Computed values

AM05 gives BaPb3S4 in Cmmm a bulk modulus B<sub>0</sub> of 53 GPa.

r2SCAN+rVV10 with HSE06 band edges gives a C substitutional on O in Pb(OH)Cl (lead hydroxychloride) in C2/m (under the most favorable growth conditions for the defect) a defect formation energy of the +4 charge state for E<sub>F</sub> at the valence band edge of 0.00 eV, a defect formation energy of the +3 charge state for E<sub>F</sub> at the valence band edge of 1.05 eV, a defect formation energy of the +2 charge state for E<sub>F</sub> at the valence band edge of 2.12 eV, a defect formation energy of the +1 charge state for E<sub>F</sub> at the valence band edge of 3.58 eV, a defect formation energy of the 0 charge state for E<sub>F</sub> at the valence band edge of 5.71 eV and a defect formation energy of the -1 charge state for E<sub>F</sub> at the valence band edge of 7.92 eV.

r2SCAN with spin–orbit coupling gives CoNi2 in C2/m an orbital moment μ<sub>L</sub> of Co for b-axis magnetisation of 0.071 μ_B.

r2SCAN+rVV10 shifted to the HSE06 gap gives TbHoO<sub>2</sub>Br<sub>2</sub> in P4mm a refractive index for 589 nm light polarised normal to the c axis of 2.06 and a refractive index at 589 nm for light polarized along c of 1.96.